Computed values

- delafossite CuGaO2 (space group R-3m), elements: metals: r²SCAN minimum swap energy ΔE_swap over pairs of unlike atoms 2.96 eV
- Ag2CdSiSeS3 (space group Cm): r²SCAN minimum swap energy ΔE_swap over pairs of unlike atoms 0.20 eV